Simulation summary

Li2CrTiSe4 (P2/m) by r2SCAN => Js 0.31 T, P(EF) 100 %
trigonal BaMg₂P₂(0001)/rhombohedral YOF(0001) stack by r2SCAN+rVV10 => work of separation W_sep 0.46 J m⁻², closest atomic contact across the interface 2.10 angstrom, potential step due to the interface dipole 1.07 eV